Computed values

compound; symmetry; theory; result
monoclinic Bi3O4Br; P2/c; r2SCAN+rVV10; "unit-cell volume 307.2 Å³; number of atoms in the cell 16"
cubic NbMnRuGa; F-43m; MACE-MPA-0 (machine-learned potential); volume of the conventional unit cell (16 atoms) 232.2 Å³
rhombohedral In2Al5As4Sb3; R3m; PET-OMat-S (machine-learned potential); "cell volume V (hexagonal axes) 1173 Å³; number of atoms in the cell 42"
orthorhombic PbMg2O4; Imma; DFT (r2SCAN); "volume of the conventional unit cell 344.7 Å³; number of formula units Z 4; volume per atom 12.31 Å³"
calcite-type CoCO3; -; DFT-PBE; "cell volume (hexagonal axes) 285.6 Å³; number of atoms in the cell 30"
rhombohedral ZnGeO3; R32; r2SCAN+rVV10; volume of the conventional unit cell (hexagonal axes, 30 atoms) 290.8 Å³
orthorhombic Y4AuGaO; Cmcm; DFT (r2SCAN); "unit cell volume (Z = 4) 638.1 Å³; volume per atom 22.79 Å³"
monoclinic Y5NiS4; C2/m; DFT (r2SCAN); volume of the unit cell (20 atoms) 429.6 Å³